| Crystal | Symmetry | System | Theory | Remark | Cleavage energy Ecl [J m-2] |
|---|---|---|---|---|---|
| tetradymite-type Sb2SeTe2 | - | sheet, 2 layers thick | PBE+D3(BJ) | - | 0.46 |
| monoclinic NiPS3 | C2/m | sheet, 2 layers thick | PBE+D3(BJ) | not the ground state | 0.39 |
| CdI2-type MgI2 | - | sheet, 1L | DFT-LDA | - | 0.12 |
| 1T-HfSe2 | - | sheet, 4 layers thick | PET-OMat-S+D3(BJ) (machine-learned potential) | - | 0.45 |
| rhombohedral PtTe | R-3m | sheet, 3 layers thick | PBE+D3(BJ) | - | 0.98 |
| rhombohedral BiSbS3 | R3m | sheet, 3 layers thick | PET-OMAD-S+D3(BJ) (machine-learned potential) | - | 0.57 |
| tetragonal Bi2Pd | I4/mmm | sheet, 2 layers thick | PBE+D3(BJ) | - | 1.11 |
| 3R-WS2 | R3m | sheet, 5 layers thick | DFT-LDA | - | 0.30 |
| rhombohedral Sb2Se2Te | R3m | sheet, 2 layers thick | PBE+D3(BJ) | - | 0.48 |
| trigonal ordered InSe0.5S0.5 | P-3m1 | sheet, 3 layers thick | DFT-LDA | - | 0.20 |
| trigonal SnSSe | P3m1 | sheet, 1L | PBE+D3 | - | 0.29 |
| monoclinic WMoS2Te2 | Cm | sheet, 2 layers thick | PET-OMat-S+D3(BJ) (machine-learned potential) | - | 0.54 |